We ran r2SCAN+rVV10 on KMoO₆V (space group Pnma) and found that its volume of the conventional unit cell (36 atoms) is 499.3 Å³ and its volume per atom is 13.87 Å³.

When Ba₆HfO₈ (space group Fm-3m) is calculated with r2SCAN+rVV10, the volume of the conventional unit cell is 1231 Å³ and the number of atoms in the cell is 60.